Computed values

Within PET-OMat-S+D3(BJ) (machine-learned potential), CdHgCl2Br2 (P21/m) is found to have a unit cell volume of 335.3 Å³ and a number of atoms in the cell of 12.
YHf2P3 (P-3m1) was studied in DFT (r2SCAN), where its unit cell volume (Z = 1) equals 115.6 Å³.
NiCu4 (I4/m) was studied in DFT (PBEsol), where its volume of the unit cell (Z = 2) equals 110.8 Å³ and its volume per atom equals 11.08 Å³.
carbon (C) (Fd-3m) was studied in MS2, where its cell volume V (8 atoms) equals 44.77 Å³.
Within HSE06+D3, omeiite (OsAs2) (Pnnm) is found to have a volume of the unit cell of 97.26 Å³ and a number of formula units Z of 2.
Hf3PdCoAgAl3 (P-6) was studied in BEEF-vdW, where its cell volume (Z = 1) equals 155.6 Å³.
Ba4GeAs4 (P42/nmc) was studied in r2SCAN+rVV10, where its conventional cell volume (Z = 2) equals 601.7 Å³ and its volume per atom equals 33.43 Å³.
zinc-blende CdSe (F-43m) was studied in DFT (PBEsol), where its unit cell volume (8 atoms) equals 224.0 Å³.
beta-lithium antimonide was studied in PET-OMAD-S (machine-learned potential), where its conventional cell volume equals 272.7 Å³, its number of formula units Z equals 4 and its volume per atom equals 17.04 Å³.
Pr2Ni2Tl (Cmmm) was studied in DFT (r2SCAN), where its unit-cell volume equals 227.0 Å³ and its number of formula units Z equals 2.
Within r2SCAN+rVV10, InBF4 (Pnma) is found to have a volume of the unit cell of 354.0 Å³ and a number of formula units Z of 4.
Within DFT (PBEsol), CaYAu2Sn2 (P-3m1) is found to have a cell volume (6 atoms) of 139.7 Å³ and a volume per atom of 23.28 Å³.
CdZnGe2O6 (C2/c) was studied in SevenNet-0 (machine-learned potential), where its volume of the unit cell equals 547.7 Å³ and its number of formula units Z equals 4.
PuCuSn (Pnma) was studied in DFT (r2SCAN), where its cell volume equals 266.3 Å³, its number of atoms in the cell equals 12 and its volume per atom equals 22.19 Å³.
Within DFT (r2SCAN), Fe4CoNi15 (P4/mmm) is found to have a conventional cell volume of 216.3 Å³ and a number of formula units Z of 1.
Ti2TaVMn (Fmm2) was studied in DFT (PBEsol), where its unit cell volume equals 290.0 Å³, its number of formula units Z equals 4 and its volume per atom equals 14.50 Å³.
Within RPBE, B2 LaHg is found to have a unit cell volume of 61.15 Å³ and a number of formula units Z of 1.
Within DFT (r2SCAN), Tl2MnPaS4 (P2/m) is found to have a conventional cell volume of 199.7 Å³ and a number of atoms in the cell of 8.
Within MACE-MPA-0 (machine-learned potential), Lu2Co5RuB4 (Cmmm) is found to have a unit cell volume of 265.8 Å³ and a number of formula units Z of 2.
Cu6MgAl (Fm-3m) was studied in DFT (r2SCAN), where its unit cell volume equals 398.3 Å³ and its number of atoms in the cell equals 32.
FeCoPt2 (P4/mmm) was studied in hybrid DFT (HSE06), where its conventional cell volume (4 atoms) equals 56.02 Å³.
Na3V5O12 (Ia-3d) was studied in r2SCAN+U, where its cell volume V (Z = 8) equals 1882 Å³ and its volume per atom equals 11.76 Å³.
Within PET-OMAD-S (machine-learned potential), Hf2Zr2CN3 (Cmmm) is found to have a unit-cell volume (16 atoms) of 188.7 Å³.
Si2SnGeO8 (Cmm2) was studied in WC, where its cell volume V (24 atoms) equals 226.4 Å³ and its volume per atom equals 9.434 Å³.